{"formula": "BaF4", "sg": "R-3m", "xc": "r2SCAN + spin-orbit coupling", "Eg (r2SCAN+SOC) [eV]": 2.10}